Calculated properties

Task: estimate the rev-vdW-DF2 result for W2Ta6SeSTe14 in Pm.
Answer: volume of the conventional unit cell (24 atoms) 618.2 Å³

Task: estimate the PET-MAD-S 1.6+D3(BJ) (machine-learned potential) result for h-magnesium oxide in P63/mmc.
Answer: volume of the conventional unit cell (4 atoms) 43.43 Å³

Q: What does DFT (r2SCAN) give for SrBaLi2P2 in C2/m?
A: The volume of the conventional unit cell (12 atoms) is 288.1 Å³.

Task: estimate the DFT (PBEsol) result for CdCu2SiS4 in Pmn21.
Answer: volume of the conventional unit cell 299.4 Å³ and number of formula units Z 2

Task: estimate the PET-MAD-S 1.6 (machine-learned potential) result for CaKBN2 in I-4m2.
Answer: volume of the conventional unit cell 205.5 Å³, number of formula units Z 2 and volume per atom 20.55 Å³

Q: What does HSE06+D3 give for GaSb15Br48 in Cm?
A: The volume of the conventional unit cell is 4116 Å³ and the number of formula units Z is 2.

Task: estimate the DFT (r2SCAN) result for HfSn in P213.
Answer: volume of the conventional unit cell 179.7 Å³ and number of formula units Z 4

Task: estimate the DFT (PBE) result for rhombohedral LAO.
Answer: volume of the conventional unit cell (hexagonal axes, 30 atoms) 334.4 Å³